{"formula": "Bi₃ScO₆", "sg": "R-3", "case": "N_O defect, site 18f at 0.02 0.17 0.88", "xc": "HSE", "remark": "further charges may be stable", "(1+/1-) thermodynamic transition level above the valence band edge [eV]": 1.00, "(1+/1-) thermodynamic transition level below the conduction band edge [eV]": 2.47}
{"formula": "CaNbSbO₆", "sg": "Cm", "xc": "MACE-MPA-0+D3(BJ) (machine-learned potential)", "lowest optical phonon frequency at Γ (imaginary shown as negative) [cm-1]": 122.9}
{"formula": "Ba₃MoO₆", "sg": "P2₁/c", "case": "(001) surface", "xc": "r2SCAN+U", "surface formation energy [J m-2]": 0.62}
{"formula": "Pd₄BiSe", "sg": "Imma", "xc": "r²SCAN", "volume-specific absorption cross-section σ_abs/V of a small sphere in H₂O (400–700 nm) [μm²/μm³]": 17, "volume-specific absorption cross-section σ_abs/V of a small sphere in H₂O (700–1350 nm) [μm²/μm³]": 5.4}
{"formula": "Ca₃Pt₇Zn₂", "sg": "R-3m", "xc": "r²SCAN", "B_0 [GPa]": 145}
{"formula": "ordered BeGeAs₀.₅P₁.₅", "sg": "C2", "case": "O_As defect", "xc": "r2SCAN with HSE06 band edges", "remark": "further charges may be stable", "number of unpaired electrons (q = +1)": 0.00, "number of unpaired electrons (q = 0)": 1, "number of unpaired electrons (q = -1)": 0.00}
{"formula": "Cd5HgSe5Te", "sg": "Cm", "case": "neutral Se vacancy (site 5 of 5), 36-atom cell", "xc": "r2SCAN0", "theoretical maximum gap around the Fermi energy [eV]": 2.526, "theoretical energy separation between the highest filled and lowest empty states [eV]": 2.526}
{"formula": "Sc2RuZn", "sg": "P4/mmm", "xc": "r²SCAN", "Sc 3d orbital occupancy per atom": 1.9, "normalized first moment of the occupied Sc 3d projected density of states about E_F [eV]": -1.81, "Ru 4d orbital occupancy per atom": 7.5, "normalized first moment of the occupied Ru 4d projected density of states about E_F [eV]": -2.05, "Zn 3d orbital occupancy per atom": 9.9, "normalized first moment of the occupied Zn 3d projected density of states about E_F [eV]": -7.25}